* Cd3PI2Cl (Pm, No. 6): r2SCAN+rVV10 shifted to the HSE06 gap refractive index at 589 nm (at 12° from a) 2.35, refractive index at 589 nm (at 14° from c) 2.41, refractive index at 589 nm (along b) 2.42
* Au2RbF7 (C2/c, No. 15): r2SCAN shifted to the HSE06 gap refractive index at 589 nm (nearly perpendicular to the ab plane) 1.54, refractive index at 589 nm (along b) 1.69, refractive index at 589 nm (at 6° from a) 1.75
* C5H11Cl2N3 (P21): r2SCAN+rVV10 shifted to the HSE06 gap refractive index at 589 nm (at 38° from a) 1.63, refractive index at 589 nm (along b) 1.70, refractive index at 589 nm (at 36° from c) 1.74
* Co-1212 (CoCu2YSr2O7): r2SCAN+U shifted to the HSE06 gap refractive index at 589 nm (along a) 2.12, refractive index at 589 nm (along b) 2.47, refractive index at 589 nm (along c) 2.46
* Bi2WO6 (BWO) (P42/mnm, No. 136): r2SCAN shifted to the HSE06 gap refractive index at 589 nm (across c) 2.69, refractive index at 589 nm (along c) 3.17
* Hf(CN2)2 (hafnium carbodiimide) (Pbcn, No. 60): r2SCAN shifted to the HSE06 gap refractive index at 589 nm (along a) 2.48, refractive index at 589 nm (along b) 1.98, refractive index at 589 nm (along c) 1.79
* C10H19N2O4P (P21, No. 4): r2SCAN+rVV10 shifted to the HSE06 gap refractive index at 589 nm (perpendicular to the ab plane) 1.54, refractive index at 589 nm (along b) 1.60, refractive index at 589 nm (along a) 1.62
* VBa2N3 (Cmcm, No. 63): r2SCAN shifted to the HSE06 gap refractive index at 589 nm (along a) 2.84, refractive index at 589 nm (along b) 2.81, refractive index at 589 nm (along c) 3.09
* Ga4Mn2O9 (C2/c, No. 15): r2SCAN+U shifted to the HSE06 gap refractive index at 589 nm (at 42° from a) 2.01, refractive index at 589 nm (at 11° from b) 2.17, refractive index at 589 nm (at 47° from c) 2.19
* Al2Se3 (aluminium selenide) (Cc, No. 9): r2SCAN shifted to the HSE06 gap refractive index at 589 nm (at 20° from a) 2.44, refractive index at 589 nm (along b) 2.46, refractive index at 589 nm (at 51° from c) 2.48
* Au2SrBa4O8 (I4/mmm, No. 139): r2SCAN shifted to the HSE06 gap refractive index at 589 nm (across c) 2.25, refractive index at 589 nm (along c) 2.00
* ThSrN2 (P63/mmc, No. 194): r2SCAN shifted to the HSE06 gap refractive index at 589 nm (across c) 2.91, refractive index at 589 nm (along c) 2.78